| Formula | Space group | Case | Functional | Remark | Total magnetic moment per atom [Bohr magnetons per atom] | expt. |
|---|---|---|---|---|---|---|
| K3Ba3IrO8 | #166 | - | r2SCAN meta-GGA | - | 0.13 | - |
| Mg2NiWO6 | #146 | - | r²SCAN+U | - | 0.00 | - |
| Sc4TiTaMo4C10 | R3m | - | r2SCAN meta-GGA | - | 0.00 | - |
| La2MoO5 | #87 | - | r²SCAN+U | - | 0.00 | - |
| Cs3Ge8Bi | Imm2 | - | r²SCANh | - | 0.00 | - |
| CsMnOsO6 | P312 | - | WC | - | 0.40 | - |
| Gd8Nb7O28(PO4) | #5 | - | r2SCAN meta-GGA | the magnetic order is undecided | 0.00 | - |
| Fe8Ti3O16 | #9 | - | r²SCAN+U | the magnetic order is undecided | 0.00 | - |
| SrCe2N3 | #194 | - | r2SCAN meta-GGA | - | 0.00 | - |
| LiUN2 | #141 | - | r2SCAN meta-GGA | - | 0.00 | - |
| CoPt4Zn5 | #83 | - | r2SCAN meta-GGA | the magnetic order is undecided | 0.00 | - |
| ZrSnO4 | P-421m | - | r2SCAN meta-GGA | - | 0.00 | - |
| TbGa | #63 | - | r2SCAN meta-GGA | 4f moments left out | 0.12 | saturation moment per atom 4.5 μB (CrB type) |
| CoNiCu2 | P-6m2 | - | r2SCAN meta-GGA | - | 0.45 | - |
| K3Tl3OsO8 | #12 | - | r2SCAN meta-GGA | - | 0.00 | - |
| Sc2Mn5AlB2 | #127 | - | r2SCAN meta-GGA | - | 1.22 | - |
| Li2AuGe | #216 | - | r²SCAN+rVV10 | - | 0.00 | - |
| AlCr4Se8 | #216 | - | r2SCAN meta-GGA | - | 0.85 | - |
| BaSrTiRuO6 | #216 | uniaxially strained by +3% along [111] | r²SCAN+D3(BJ) | - | 0.20 | - |
| Co3Ga | #63 | - | DFT-LDA | - | 0.88 | - |
| Sc2(CN2)3 | #167 | - | r2SCAN meta-GGA | - | 0.00 | - |
| CsTeSe3 | #14 | - | r²SCAN+rVV10 | - | 0.00 | - |
| Mn4NiCu4 | #139 | - | r2SCAN meta-GGA | - | 0.00 | - |
| MnPd3 | #194 | - | r2SCAN meta-GGA | - | 1.26 | - |
| BaSrRuNbO6 | R-3m | 2 + 2 superlattice | r2SCAN meta-GGA | - | 0.10 | - |
| Mn3Ge | #194 | - | r²SCAN-L | - | 1.26 | Mn3Ge (D0_22, I4/mmm): saturation moment per atom 0.23 μB (298 K, composition Mn3.4Ge) |
| Mn3Pd5 | #65 | - | r2SCAN meta-GGA | - | 0.53 | - |
| Pr3Au5In | Pmn21 | - | r2SCAN meta-GGA | 4f moments left out | 0.00 | - |
| CrCo2Pd9 | #123 | - | r2SCAN meta-GGA | - | 0.00 | - |
| CsPbMoF6 | #74 | - | r²SCAN+U | - | 0.33 | - |
| BaCa5Mg2 | #71 | - | r2SCAN meta-GGA | - | 0.00 | - |
| La2MnZnAs2O2 | P-4m2 | - | r2SCAN meta-GGA | - | 0.00 | - |